{"compound": "BiSe2", "space_group": "C2/m", "method": "r²SCAN with spin–orbit coupling", "remark": "The undoped crystal's own electrons and holes change the coefficient by 10 μV/K or more up to 10¹⁸ per cm³ at 600 K and up to 10¹⁹ at 900 K, and the second set's often at heavier doping and lower temperature too. Those values hang on the gap, and on giving electrons and holes the same relaxation time. r2SCAN usually makes a gap too narrow. HSE06 gives these bands a gap of 0.99 eV", "intrinsic thermopower along the most conductive direction at 600 K [μV K⁻¹]": -112, "intrinsic thermopower along the most conductive direction at 900 K [μV K⁻¹]": -94, "Seebeck coefficient α without doping (second most conductive axis, T = 600 K) [μV K⁻¹]": -378, "Seebeck coefficient α without doping (second most conductive axis, T = 900 K) [μV K⁻¹]": -288, "S (undoped, third-best conducting axis, 600 K) [μV K⁻¹]": -275, "S (undoped, third-best conducting axis, 900 K) [μV K⁻¹]": -19}
{"compound": "ThGeTe", "space_group": "I4/mmm", "method": "r²SCAN with spin–orbit coupling", "remark": "The undoped crystal's own electrons and holes change the coefficient by 10 μV/K or more up to 10²⁰ per cm³ at 300 K, up to 10²¹ at 600 K and up to 10²¹ at 900 K, and the second set's often at heavier doping and lower temperature too. Those values, of which some even have their sign reversed, hang on the overlap, and on giving electrons and holes the same relaxation time. r2SCAN can close a real gap. HSE06 gives these bands no gap", "Seebeck coefficient at zero doping and T = 600 K [μV K⁻¹]": -19, "Seebeck coefficient at zero doping and T = 900 K [μV K⁻¹]": -12}
{"compound": "minium (lead(II,IV) oxide)", "method": "r²SCAN with spin–orbit coupling", "Seebeck coefficient at zero doping and T = 900 K [μV K⁻¹]": -576}
{"compound": "indium(III) selenide", "space_group": "Cc", "method": "r²SCAN with spin–orbit coupling", "remark": "The undoped crystal's own electrons and holes change the coefficient by 10 μV/K or more up to 10¹⁸ per cm³ at 900 K, and the second set's often at heavier doping and lower temperature too. Those values hang on the gap, and on giving electrons and holes the same relaxation time. r2SCAN usually makes a gap too narrow. HSE06 gives these bands a gap of 1.43 eV", "Seebeck coefficient at zero doping and T = 600 K [μV K⁻¹]": -604, "Seebeck coefficient at zero doping and T = 900 K [μV K⁻¹]": -436}